First-principles data

| crystal | symmetry | system | functional | result |
|---|---|---|---|---|
| BeZnS2 | P-4m2 | +3% biaxial strain in the (001) plane, other dimensions held | DFT (PBEsol) | lowest optical phonon at the zone centre (negative if imaginary) 147.2 cm⁻¹ |
| ordered LaAlTe₀.₅Se₁.₅ | Pm | same cell size and shape as La₂Ga₂TeSe₃ | DFT (PBEsol) | lowest optical phonon at the zone centre (negative if imaginary) 77.78 cm⁻¹ |
| Cr₄Zn intermetallic | I4/m | - | MACE-MPA-0 (machine-learned potential) | lowest optical phonon at the zone centre (negative if imaginary) 112.2 cm⁻¹ |
| BaMg₄Pb₂Si (barium magnesium lead silicide) | P4/mmm | - | HSE06 hybrid DFT | lowest optical phonon at the zone centre (negative if imaginary) 35.44 cm⁻¹ |
| MgNiP (magnesium nickel phosphide) | P4/nmm | - | DFT-LDA | lowest optical phonon at the zone centre (negative if imaginary) 142.8 cm⁻¹ |
| CoAuAg₂ intermetallic | R3m | - | r2SCAN meta-GGA | lowest optical phonon at the zone centre (negative if imaginary) 44.99 cm⁻¹ |
| La2CuNi2 | Immm | - | PET-OMat-S (machine-learned potential) | lowest optical phonon at the zone centre (negative if imaginary) 83.07 cm⁻¹ |
| ZrGaZn₂ intermetallic | I4/mmm | same cell size and shape as ZrGaAl₂ | HSE06 hybrid DFT | lowest optical phonon at the zone centre (negative if imaginary) 41.96 cm⁻¹ |
| AcAgPH | P4/nmm | shear strain of +3.6% between the [100] and [001] directions | SevenNet-0 (machine-learned potential) | lowest optical phonon at the zone centre (negative if imaginary) 54.98 cm⁻¹ |
| InRaO₆I | P312 | - | DFT-LDA | lowest optical phonon at the zone centre (negative if imaginary) 83.87 cm⁻¹; mean electronic relative permittivity 3.489; long-wavelength refractive index (mean over directions) 1.868 |
| Al2GeS | I-42d | -1.5% biaxial strain in the (110) plane | SevenNet-l3i5 (machine-learned potential) | lowest optical phonon at the zone centre (negative if imaginary) 83.17 cm⁻¹ |
| ZrTaGa intermetallic | P4/nmm | - | DFT (PBEsol) | lowest optical phonon at the zone centre (negative if imaginary) 103.7 cm⁻¹ |